When Pb2CoTeO6 (space group P-1, No. 2) is calculated with r2SCAN+U, the E_form is -1.31 eV per atom.
We ran PET-MAD-S 1.6 (machine-learned potential) on Hf2Nb2B3 (space group C2/m, No. 12) and found that its lowest ω_opt(Γ) (< 0 if imaginary) is 124.6 cm⁻¹.
When Sc12Cu5In (space group Immm, No. 71) is calculated with r2SCAN, the mean atoms-in-molecules (AIM) basin volume for Sc is 15.8 Å³, the mean atoms-in-molecules (AIM) basin volume for Cu is 27.5 Å³ and the mean atoms-in-molecules (AIM) basin volume for In is 42.8 Å³.
We ran r2SCAN on Y2NiPt3In2 (space group P3m1, No. 156) and found that its number of electrons in occupied 4d states per Y atom is 2.0, its DOS-weighted average of E − EF over occupied Y 4d states is -2.74 eV, its number of electrons in occupied 3d states per Ni atom is 8.9, its DOS-weighted average of E − EF over occupied Ni 3d states is -1.34 eV, its number of electrons in occupied 5d states per Pt atom is 9.0 and its DOS-weighted average of E − EF over occupied Pt 5d states is -3.32 eV.
When K3Bi2InS6 (space group R-3m, No. 166) is calculated with r2SCAN+rVV10, the magnetization M is 0.00 μ_B/atom.
We ran HSE06 on Al2BNP2 (space group Cm) (on the lattice of Ga2BNP2) and found that its calculated band-gap energy is 1.09 eV.
When CsNbO3 (space group P4mm, No. 99) is calculated with SevenNet-l3i5 (machine-learned potential), the arithmetic mean of the Voigt and Reuss shear moduli is 29.65 GPa, the VRH-averaged elastic modulus E is 76.97 GPa, the C11 is 142.3 GPa, the C12 is 80.07 GPa, the C13 is 36.34 GPa and the C33 is 60.78 GPa.
We ran HSE06 on LiBeSb (space group P63mc, No. 186) and found that its calculated minimum direct band gap is 1.72 eV, its ρ is 4.57 g/cm³ and its E_compound − E_competing phases is 18 meV per atom.
We ran r2SCAN+rVV10 on monoclinic GeAs and found that its max. principal κL (300 K, BTE, r2SCAN) is 29.38 W/mK.
We ran HSE06 on Ac2Hf2O7 (space group Fd-3m, No. 227) and found that its mean atomic volume is 14.9 Å^3/atom.
When ordered Cd0.25Zn0.75O (space group Amm2, No. 38) is calculated with PET-OMat-S+D3(BJ) (machine-learned potential), the lowest ω_opt(Γ) (< 0 if imaginary) is 34.83 cm⁻¹, the orientation-averaged phonon thermal conductivity at 300 K is 7.139 W/mK and the average κL at 300 K (isotopically pure) is 7.364 W/mK.
When Ca2Cu4SnAs3 (space group P-4m2) is calculated with r2SCAN, the mean atoms-in-molecules (AIM) basin volume for Ca is 14.0 Å³, the mean atoms-in-molecules (AIM) basin volume for Cu is 15.2 Å³, the mean atoms-in-molecules (AIM) basin volume for Sn is 23.1 Å³ and the mean atoms-in-molecules (AIM) basin volume for As is 23.9 Å³.